Computed values

When BiTeBr on WSe2 is calculated with HSE06 with r²SCAN's spin-orbit shift (remark: unreliable, as it has next to no gap), the computed band gap of WSe2 is 1.72 eV.